Computed values

## Ga4Sb3P (P-43m)
rev-vdW-DF2 results
cell volume (8 atoms): 215.9 Å³

## As3KPd5 (No. 63)
r2SCAN meta-GGA results
conventional cell volume (36 atoms): 674.6 Å³

## CoInAgCu2 (Cmcm)
r2SCAN meta-GGA results
volume of the conventional unit cell (Z = 4): 293.9 Å³
volume per atom: 14.69 Å³

## Hg2SSe4TeZn4 (No. 5)
Stillinger-Weber (force field) results
cell volume V: 596.9 Å³
number of formula units Z: 2

## Cs2F6LiW (No. 225)
GGA-PBEsol results
unit cell volume (40 atoms): 628.0 Å³

## CrGeMn2S6 (No. 146)
GGA-PBEsol results
unit cell volume (hexagonal axes, Z = 3): 468.8 Å³
volume per atom: 15.63 Å³

## CSi7 (I-42m)
GFN1-xTB (tight binding) results
cell volume V (Z = 2): 299.6 Å³

## Ge2MoNbSi6W2 (No. 6)
PET-MAD-S 1.6 (machine-learned potential) results
volume of the conventional unit cell: 168.0 Å³
number of atoms in the cell: 12

## AgLi2NbO4 (No. 63)
r2SCAN meta-GGA results
cell volume: 421.8 Å³
number of formula units Z: 4

## Al2In4P3Sb3 (No. 156)
MACE-MPA-0 (machine-learned potential) results
unit-cell volume: 349.3 Å³
number of formula units Z: 1

## antiperovskite Co4N
r2SCAN meta-GGA results
unit cell volume: 51.00 Å³
number of atoms in the cell: 5
volume per atom: 10.20 Å³

## Y2C electride (R-3m)
MACE-MPA-0 (machine-learned potential) results
unit-cell volume (hexagonal axes): 210.0 Å³
number of formula units Z: 3

## GeS2Se2Sn (No. 12)
PBEsol+D3(BJ) results
volume of the conventional unit cell: 255.6 Å³
number of formula units Z: 2

## I6K2LiY (No. 225)
N12 results
cell volume (40 atoms): 1647 Å³
volume per atom: 41.17 Å³

## CrMn4Nb5 (No. 123)
PET-OMat-S (machine-learned potential) results
cell volume (10 atoms): 145.9 Å³

## Cl6Cs2Pd (No. 225)
GGA-PBEsol results
unit cell volume (36 atoms): 1050 Å³